Calculations on electrons in orthorhombic Ba5As2OS (space group Cmc2_1, orthorhombic) with r2SCAN + spin-orbit coupling (remark: The undoped crystal's own electrons and holes change the coefficient by 10 μV/K or more up to 10¹⁸ per cm³ at 900 K, and the second set's often at heavier doping and lower temperature too. Those values hang on the gap, and on giving electrons and holes the same relaxation time. r2SCAN usually makes a gap too narrow. HSE06 gives these bands a gap of 1.12 eV) yield a S (900 K, doping 1e+18 cm⁻³) of -453 μV/K, a S (900 K, doping 1e+19 cm⁻³) of -360 μV/K and a S (900 K, doping 1e+20 cm⁻³) of -174 μV/K. With TASK, we obtain for orthorhombic RuSi2 (space group Cmce, orthorhombic) a theoretical band-gap energy of 1.0 eV. With PBEsol+DMFT, we obtain for orthorhombic Mn2Fe2HfZrSi4 (space group C222, orthorhombic) (+1.8% shear strain between [010] and [001]) a theoretical band-gap energy of 0.0 eV. With r2SCAN meta-GGA, we obtain for Na4Al3Si9O24Cl (space group P1) a V/N of 13 Å³/atom. Calculations on rhombohedral Bi2GeTe4(0001) covered by trigonal La2O3(0001) with r2SCAN+rVV10 yield a work of separation (WoS) of 0.285 J m⁻², a d_min (film–substrate) of 3.21 angstrom and an interfacial dipole of -0.0680 eV. Calculations on the (111) surface plane of tetragonal Hf3TaRu4 (space group P4/mmm, tetragonal) with r2SCAN meta-GGA yield a γ_surf of 2.5 J m⁻². Calculations on V_Ti in pre-perovskite PbTiO3 with r2SCAN with HSE06 band edges yield a (2+/0) defect level above the top of the valence band of 0.59 eV, a (2+/0) defect level below the bottom of the conduction band of 2.92 eV, a (0/2−) defect level above the top of the valence band of 1.31 eV, a (0/2−) defect level below the bottom of the conduction band of 2.20 eV, a (2−/4−) defect level above the top of the valence band of 1.98 eV and a (2−/4−) defect level below the bottom of the conduction band of 1.53 eV. With r2SCAN meta-GGA, we obtain for tetragonal V3Mn2Al (space group P4mm, tetragonal) a formation energy per atom of -0.2 eV atom⁻¹. Calculations on Y2Pb (space group P4/nmm) with r2SCAN meta-GGA yield a N(E) within ~0.2 eV of EF of 0.545 states/eV per atom, a polycrystalline shear modulus in the Voigt-Reuss-Hill approximation of 37.33 GPa, a Hill Young's modulus EH of 92.02 GPa, an elastic modulus C11 of 88.32 GPa, an elastic modulus C12 of 41.89 GPa and an elastic modulus C13 of 31.62 GPa. With r2SCAN+rVV10, we obtain for Fm-3m Ag(111) on P4/mbm Nb3B2(110) a work of separation (WoS) of 2.87 J m⁻², a d_min (film–substrate) of 2.68 angstrom and a ΔΦ (Ag relative to Nb3B2) of -0.302 eV. With r2SCAN+rVV10, we obtain for Cs2NpSe2Br2 (space group I4/mmm) a formation energy per atom of -1.8 eV atom⁻¹. With r2SCAN+rVV10, we obtain for cubic Bi2O3F (space group Pn-3m, cubic) a V/N of 14 Å³/atom. Calculations on hexagonal GdFe3Be2 (space group P6/mmm, hexagonal) with r2SCAN meta-GGA yield a magnetic moment per atom of 0.2 μ_B/atom. With DD-RSH-CAM, we obtain for Mg_Ga in rhombohedral GaAl3O6 (space group R-3, rhombohedral) (remark: further charges may be stable) a (0/−) defect level above the top of the valence band of 2.16 eV and a (0/−) defect level below the bottom of the conduction band of 6.56 eV. With HSE06 hybrid DFT, we obtain for Cs6OCl4 (space group R-3c) a theoretical band-gap energy of 3.4 eV. With r2SCAN with HSE06 band edges, we obtain for V_N in monoclinic Ta3O6N (space group Cm, monoclinic) (site 2a at 0.94 0 0.79) (remark: further charges may be stable; By its imaginary polar vibration the perfect crystal would distort at 0 K, and these numbers are for the undistorted form) an emission linewidth at 300 K for hole capture by the +2 charge state of 0.65 eV.